Calculated properties

amorphous Si₀.₇Sc₀.₂₄Ti₀.₀₆ON₀.₅₉ by r2SCAN (remark: a learned potential made the glass) → formation energy per atom -2.335 eV/atom
amorphous SiO₂-Al₂O₃-Sc₂O₃ (24.3 mol% Al₂O₃ and 7.2 mol% Sc₂O₃, balance SiO₂) by r2SCAN (remark: a learned potential made the glass) → formation energy per atom -3.040 eV/atom
amorphous SiO₂-La₂O₃-MgO (23.8 mol% MgO and 19 mol% La₂O₃, balance SiO₂) by r2SCAN (remark: a learned potential made the glass) → formation energy per atom -3.221 eV/atom
amorphous Te₈₄Ge₁₆ by r2SCAN+D3 (remark: a learned potential made the glass) → formation energy per atom 0.085 eV/atom
amorphous S₇₇Ge₁₆Sb₇ by r2SCAN+D3 (remark: a learned potential made the glass) → formation energy per atom -0.149 eV/atom
amorphous Si35Ta35La30 oxynitride with 40% N by r2SCAN (remark: a learned potential made the glass) → formation energy per atom -2.386 eV/atom
amorphous Te₇₀.₄Si₂₀Se₉.₆ by r2SCAN+D3 (remark: a learned potential made the glass) → formation energy per atom -0.003 eV/atom
amorphous Se₆₃Sb₂₂Ge₁₅ by r2SCAN+D3 (remark: a learned potential made the glass) → formation energy per atom -0.201 eV/atom
amorphous La₀.₅₄Si₀.₃₉Ta₀.₀₇O₁.₄₂N₀.₂₃ by r2SCAN (remark: a learned potential made the glass) → formation energy per atom -3.111 eV/atom